Compound	Symmetry	Case	Method	Result	measured
Cu1 S6 Ti2 Zr1	No. 148	-	DFT-r2SCAN	theoretical density 3.93 g cm⁻³; decomposition energy (negative if stable) 59 meV atom⁻¹; cohesive energy of the solid 5.10 eV/atom; N(E_F) 0.42 per eV per atom	-
Nb2CoB2	Immm	-	DFT-r2SCAN	theoretical density 8.02 g cm⁻³; cohesive energy of the solid 6.63 eV/atom	-
Hf1 Re1 W1	No. 74	-	DFT-r2SCAN	theoretical density 17.21 g cm⁻³; decomposition energy (negative if stable) -13 meV atom⁻¹; cohesive energy of the solid 7.61 eV/atom; N(E_F) 0.54 per eV per atom	-
Sr2GaTaO6	I4/m	-	DFT-r2SCAN	theoretical density 7.07 g cm⁻³; cohesive energy of the solid 6.19 eV/atom	-
Cd2 O7 P2	No. 92	-	DFT-r2SCAN	theoretical density 5.14 g cm⁻³; decomposition energy (negative if stable) 42 meV atom⁻¹; cohesive energy of the solid 4.70 eV/atom	Cd2 O7 P2 (P-1): density 4.965 g/cm³ (288 K)
Al2 K1 Se4 Tl1	No. 97	-	r²SCAN+rVV10	theoretical density 4.97 g cm⁻³; decomposition energy (negative if stable) 10 meV atom⁻¹; cohesive energy of the solid 3.79 eV/atom	-
Au1 Cl1 Li2 S1	No. 62	-	DFT-r2SCAN	theoretical density 4.07 g cm⁻³; decomposition energy (negative if stable) 65 meV atom⁻¹; cohesive energy of the solid 3.43 eV/atom	-
LaWMo3N5	Pmmm	-	DFT-r2SCAN	theoretical density 9.11 g cm⁻³; cohesive energy of the solid 6.10 eV/atom; N(E_F) 0.26 per eV per atom	-
Al1 N2 Sc1	No. 166	-	DFT-r2SCAN	theoretical density 4.23 g cm⁻³; decomposition energy (negative if stable) 182 meV atom⁻¹; cohesive energy of the solid 6.02 eV/atom	-
KScBr4	Pmmn	-	DFT-r2SCAN	theoretical density 3.31 g cm⁻³; decomposition energy (negative if stable) 175 meV atom⁻¹; cohesive energy of the solid 3.51 eV/atom	-
Au1 Bi1 Br6	No. 2	-	r²SCAN+rVV10	theoretical density 5.57 g cm⁻³; decomposition energy (negative if stable) 71 meV atom⁻¹; cohesive energy of the solid 2.34 eV/atom	-
Co1 Rb2 S4 V1	No. 70	-	r²SCAN+rVV10	theoretical density 3.28 g cm⁻³; cohesive energy of the solid 4.20 eV/atom	-
Ca1 Ni1 Si2 Y1	No. 12	-	DFT-r2SCAN	theoretical density 4.15 g cm⁻³; cohesive energy of the solid 4.70 eV/atom; N(E_F) 0.37 per eV per atom	-
TlLaMg2O5	Cmcm	-	DFT-r2SCAN	theoretical density 6.94 g cm⁻³; cohesive energy of the solid 5.09 eV/atom	-
Ag1 Mn1 O2	No. 12	-	DFT-r2SCAN	theoretical density 6.48 g cm⁻³; decomposition energy (negative if stable) 82 meV atom⁻¹; cohesive energy of the solid 4.37 eV/atom	-
P8 Pd1 V1	No. 163	-	DFT-r2SCAN	theoretical density 4.35 g cm⁻³; decomposition energy (negative if stable) 50 meV atom⁻¹; cohesive energy of the solid 3.91 eV/atom; N(E_F) 0.16 per eV per atom	-
Cs1 Na5 O3	No. 129	-	DFT-PBE	theoretical density 3.06 g cm⁻³; cohesive energy of the solid 2.87 eV/atom	-
Cu5 Ni2 O7	No. 12	-	DFT-r2SCAN	theoretical density 6.60 g cm⁻³; decomposition energy (negative if stable) 48 meV atom⁻¹; cohesive energy of the solid 4.31 eV/atom	-
Ta3Ir4Pd	P4/mmm	-	DFT-r2SCAN	theoretical density 19.12 g cm⁻³; decomposition energy (negative if stable) 61 meV atom⁻¹; cohesive energy of the solid 7.65 eV/atom; N(E_F) 0.54 per eV per atom	-
fcc RhH	-	-	DFT-r2SCAN	theoretical density 10.63 g cm⁻³; cohesive energy of the solid 3.84 eV/atom; N(E_F) 0.50 per eV per atom	-
Se1 Ta1 Te1	No. 12	-	vdW-DF3-opt2	theoretical density 8.99 g cm⁻³; decomposition energy (negative if stable) 15 meV atom⁻¹; N(E_F) 0.54 per eV per atom	-
As3 P1	No. 166	-	DFT-r2SCAN	theoretical density 3.85 g cm⁻³; cohesive energy of the solid 2.97 eV/atom	-
Si3H3OBr7·H2O	P1	no spin	r²SCAN+D4	theoretical density 2.79 g cm⁻³	-
Bi1 Cl1 O2 Pd1	No. 99	-	r²SCAN+rVV10	theoretical density 6.69 g cm⁻³; cohesive energy of the solid 3.68 eV/atom	-
Cs3Fe2Br9	P63/mmc	-	r²SCAN+rVV10	theoretical density 4.50 g cm⁻³; decomposition energy (negative if stable) -12 meV atom⁻¹; cohesive energy of the solid 3.18 eV/atom	-
Ba1 Li1 P1	No. 187	-	r²SCAN+rVV10	theoretical density 3.86 g cm⁻³; decomposition energy (negative if stable) 39 meV atom⁻¹; cohesive energy of the solid 3.54 eV/atom	-
LaSb2O4Cl	P4/mmm	-	DFT-r2SCAN	theoretical density 5.97 g cm⁻³; decomposition energy (negative if stable) 72 meV atom⁻¹; cohesive energy of the solid 4.81 eV/atom	-
Al1 Br7 Te1	No. 198	-	r²SCAN+D4	theoretical density 3.50 g cm⁻³; decomposition energy (negative if stable) 16 meV atom⁻¹	-
Ti2O2F	C2/c	-	DFT-r2SCAN	theoretical density 4.38 g cm⁻³; cohesive energy of the solid 6.17 eV/atom; N(E_F) 0.162 per eV per atom	-
H2 Li1 Pd2	No. 139	non-spin-polarized	DFT-r2SCAN	theoretical density 7.43 g cm⁻³; N(E_F) 0.256 per eV per atom	-
F4 Mn1	No. 109	-	DFT-r2SCAN	theoretical density 3.83 g cm⁻³; decomposition energy (negative if stable) -107 meV atom⁻¹; cohesive energy of the solid 3.92 eV/atom	-
F6 Mg1 Si1	No. 148	-	DFT-r2SCAN	theoretical density 3.08 g cm⁻³; decomposition energy (negative if stable) -60 meV atom⁻¹; cohesive energy of the solid 5.07 eV/atom	-